Simulation summary

crystal & symmetry & method & remark & result \\
\hline
monoclinic MgLa$_2$TiO$_6$ & C2/m & r²SCAN+D3(BJ) & - & cell volume (Z = 2) 240.4 Å³ \\
tetragonal MoAuZn & P4mm & r²SCAN+SOC & - & cell volume 92.51 Å³; number of atoms in the cell 6 \\
rhombohedral Pd$_3$CuAu$_2$In$_6$ & R-3 & PBEsol & - & cell volume (hexagonal axes, Z = 3) 732.1 Å³ \\
orthorhombic La$_3$Mg$_2$Ga$_9$ & Immm & PBEsol & - & cell volume (28 atoms) 572.0 Å³ \\
AuLa$_4$Te$_2$Se & #10 & r²SCAN+rVV10 & - & cell volume (8 atoms) 251.9 Å³ \\
rhombohedral NaLi$_2$BiBr$_6$ & R-3 & r²SCAN+D3(BJ)-ATM & - & cell volume (hexagonal axes, 30 atoms) 849.3 Å³; volume per atom 28.31 Å³ \\
monoclinic RuO$_2$F & C2/c & HSE06 & - & cell volume (16 atoms) 192.3 Å³ \\
MgCdZn5Te7 & R3m & HSE06 & - & cell volume (hexagonal axes, 42 atoms) 1282 Å³; volume per atom 30.53 Å³ \\
orthorhombic Nb$_2$MoSiGe & Pmc2$_1$ & PET-OMat-S (machine-learned potential) & - & cell volume (10 atoms) 160.4 Å³ \\
hexagonal Ta$_5$Ge$_3$B & P6$_3$/mcm & r2SCAN & - & cell volume 272.5 Å³; number of formula units Z 2 \\
triclinic (AsCl$_3$)(AsOCl$_3$) & P-1 & PBE+D3 & - & cell volume (18 atoms) 485.3 Å³; volume per atom 26.96 Å³ \\
monoclinic Li$_2$SnO$_3$ & C2/m & r2SCAN & - & cell volume (Z = 4) 238.3 Å³ \\
tetragonal V$_5$MnFe$_4$ & P4/mmm & PBEsol & - & cell volume (10 atoms) 114.2 Å³ \\
B11 TiAg & - & EAM (force field) & - & cell volume 70.80 Å³; number of atoms in the cell 4 \\
monoclinic Pd$_4$CuAu & C2/m & PET-OMAD-S (machine-learned potential) & - & cell volume 173.5 Å³; number of formula units Z 2 \\
Cu2ZnGeTe4 & I-4 & r²SCAN+rVV10 & - & cell volume (16 atoms) 428.2 Å³ \\
Zr2CO & R-3m & HSE06 & - & cell volume (hexagonal axes) 149.8 Å³; number of formula units Z 3 \\
tetragonal RbCuS & P4$_2$/m & r2SCAN & - & cell volume (12 atoms) 304.4 Å³ \\
tetragonal HgMn$_4$Te$_4$ & I4/mmm & r²SCAN+rVV10 & - & cell volume 522.2 Å³; number of atoms in the cell 18 \\
SnPb5S3Te3 & Cm & PET-OMat-S (machine-learned potential) & - & cell volume (24 atoms) 758.8 Å³ \\
Ge3S2Se2Te2 & P3m1 & rVV10 & - & cell volume 220.8 Å³; number of atoms in the cell 9; volume per atom 24.53 Å³ \\
cubic CrMn$_2$Co & Fm-3m & LDA & doubtful & cell volume 170.3 Å³; number of atoms in the cell 16 \\
tetragonal HfTiZr$_4$Ga$_4$ & P4/m & HSE06 & - & cell volume 194.0 Å³; number of atoms in the cell 10; volume per atom 19.40 Å³ \\
fcc Cu & - & AM05 & - & cell volume (4 atoms) 44.76 Å³; volume per atom 11.19 Å³ \\
orthorhombic CsZr$_4$In$_2$Ga$_2$ & Cmmm & r2SCAN & - & cell volume (18 atoms) 461.5 Å³; volume per atom 25.64 Å³ \\
tetragonal Cd$_6$STe$_5$ & P-4m2 & Stillinger-Weber (force field) & - & cell volume (12 atoms) 388.0 Å³ \\
tetragonal HfSnO$_4$ & P4/mmm & r2SCAN & - & cell volume 64.77 Å³; number of formula units Z 1 \\
NaZnCdGaO4 & I-4 & r²SCAN+rVV10 & doubtful: it relaxed to a cell whose proportions differ from the given one's by over 8% & cell volume 208.3 Å³; number of formula units Z 2 \\
rhombohedral CaLu$_2$CrO$_6$ & R-3 & PBEsol & - & cell volume (hexagonal axes) 371.3 Å³; number of atoms in the cell 30; volume per atom 12.38 Å³ \\
rhombohedral Co$_5$Be$_4$As & R-3m & r2SCAN & - & cell volume (hexagonal axes, Z = 3) 274.8 Å³ \\
BaSr2In6O12 & P-6 & r2SCAN & - & cell volume 286.7 Å³; number of formula units Z 1; volume per atom 13.65 Å³ \\
PrCuSi & P63/mmc & r2SCAN & - & cell volume 124.3 Å³; number of atoms in the cell 6 \\